Ga2Sn4BiAs (Aem2, #39) by LDA (remark: doubtful: it includes the strain energy of another functional's geometry) -> energy difference ΔE with respect to the I-4 ordered configuration 8.873 meV atom⁻¹
orthorhombic MgSiN2(100) covered by cubic SiGe(110) by r²SCAN+rVV10 -> work of separation 1.96 J m-2, shortest distance across the interface 1.75 Å, interfacial dipole 1.49 eV
ZnGeAs2 (zinc germanium arsenide) (P-4m2, #115), neutral zinc monovacancy (V_{Zn}), zinc-rich environment by r2SCAN -> defect formation energy (no ionic relaxation) 2.75 eV
Li13In3 (Fd-3m, #227) by r2SCAN -> In-5s N(EF) per eV per In atom 0.029, In-5p N(EF) per eV per In atom 0.44
HfTiIr6 (P4/mmm, #123) by r2SCAN -> nearest-neighbour Ir–Ir distance 2.69 Å, closest Ti–Ir contact distance 2.72 Å, closest Hf–Ir contact distance 2.76 Å
La2MnAgC (P4/mmm, #123) by r2SCAN -> real relative permittivity (n² − k²) at 633 nm 3.4, dielectric loss factor ε″ at 633 nm wavelength 14
YPd2Bi (Fm-3m, #225) by r2SCAN -> average atomic basin volume of yttrium from Bader analysis 14.7 Å3, average atomic basin volume of palladium from Bader analysis 21.2 Å3, average atomic basin volume of bismuth from Bader analysis 24.8 Å3
CeTeBr (Pnma, #62) by r²SCAN+rVV10 (remark: the magnetic order is undecided) -> net magnetic moment μ 0.33 μB/atom
Fr3WH7 (Fmm2, #42) by r2SCAN -> energy separation to the next valence band of the same spin 0.00 eV
PbTeO3 (P41) by HSE06 -> calculated minimum direct band gap 4.13 eV, calculated SOC-corrected band gap 3.62 eV, calculated smallest direct gap including spin–orbit coupling (SOC) 3.83 eV
HfZr2C3 (P-3m1, #164), compare: mixture by LDA against the same mixture relaxed again -> ΔE_LDA vs. competing-phase mixture 2 meV atom⁻¹
Sr2PO3N (Pnma), interstitial O by r²SCAN with HSE06 band edges -> number of unpaired electrons in the +1 charge state 1, number of unpaired electrons in the 0 charge state 0.00, number of unpaired electrons in the -2 charge state 0.00
Ba4FeRuO8 (Cmmm, #65), 300 K by r²SCAN+U -> upper cut-off frequency enclosing 50% of the integrated spectral thermal conductivity κ(ω) 53 cm^-1, upper cut-off frequency enclosing 90% of the integrated spectral thermal conductivity κ(ω) 169 cm^-1
Tl7Pb5 (Pmm2, #25) by r2SCAN -> heat of formation -0.01 eV per atom
KFe(SO4)2 (C2/m) by r²SCAN+U -> convex hull distance ΔE_hull 0.0 meV atom⁻¹, D_calc 2.88 g/cm3 [experiment: density 2.891 g/cm³ (yavapaiite, calculated from the cell, X-ray cell)]
Sc4PdCu2In (R-3m) by r2SCAN -> mean atomic volume 18.6 Å3/atom